{"formula": "Pd₂Pt", "sg": "Cmmm, #65", "xc": "SevenNet-l3i5 (machine-learned potential)", "volume of the conventional unit cell (Z = 4) [Å³]": 185.8, "volume per atom [Å³]": 15.48}
{"formula": "cubic germanium selenide", "xc": "DFT-PBE", "cell volume [Å³]": 181.7, "number of formula units Z": 4}
{"formula": "ScZr2TiCo2", "sg": "Ibam", "xc": "DFT-r2SCAN", "volume of the unit cell (Z = 4) [Å³]": 424.8, "volume per atom [Å³]": 17.70}
{"formula": "HfSiO4", "sg": "I41/amd", "xc": "r2SCAN+SOC", "unit-cell volume (24 atoms) [Å³]": 258.5}
{"formula": "wurtzite aluminum arsenide", "xc": "MACE-MPA-0 (machine-learned potential)", "unit-cell volume (4 atoms) [Å³]": 94.04}
{"formula": "RuPd", "sg": "P3̄m1, #164", "xc": "DFT-HSE06", "volume of the unit cell (Z = 4) [Å³]": 112.3, "volume per atom [Å³]": 14.04}
{"formula": "lanthanum monosulfide", "sg": "I4/mmm, #139", "xc": "r2SCAN+D3(BJ)-ATM", "volume of the unit cell [Å³]": 100.9, "number of formula units Z": 2}
{"formula": "VRu2Si", "sg": "P4/mmm", "xc": "DFT-PBEsol", "conventional cell volume (Z = 1) [Å³]": 50.58, "volume per atom [Å³]": 12.65}
{"formula": "cubic double perovskite strontium aluminum niobate", "xc": "HSE06+D3", "conventional cell volume (Z = 4) [Å³]": 457.2}
{"formula": "GaAlNSb", "sg": "P-6m2", "xc": "PET-OMAD-S (machine-learned potential)", "volume of the conventional unit cell [Å³]": 81.33, "number of atoms in the cell": 4, "volume per atom [Å³]": 20.33}
{"formula": "MnH₁₀As₄O₁₆", "sg": "P1̄, #2", "xc": "r2SCAN+U+rVV10", "cell volume (Z = 1) [Å³]": 326.4}
{"formula": "CrZrMoN₃", "sg": "P3m1, #156", "xc": "DFT-PBE", "remark": "not the ground state", "unit cell volume (6 atoms) [Å³]": 62.24}
{"formula": "Ac₂SiBr₂", "sg": "P3̄m1, #164", "xc": "rev-vdW-DF2", "unit cell volume (Z = 1) [Å³]": 179.5, "volume per atom [Å³]": 35.91}
{"formula": "PtNi₃Co", "sg": "P2₁/m, #11", "xc": "DFT-r2SCAN", "unit cell volume [Å³]": 117.0, "number of formula units Z": 2}
{"formula": "ruthenium dioxide", "sg": "Pa3̄, #205", "xc": "DFT-r2SCAN", "volume of the conventional unit cell [Å³]": 113.9, "number of atoms in the cell": 12}
{"formula": "Pb2ZrTiO6", "sg": "P4mm", "xc": "DFT-r2SCAN", "cell volume (10 atoms) [Å³]": 137.9}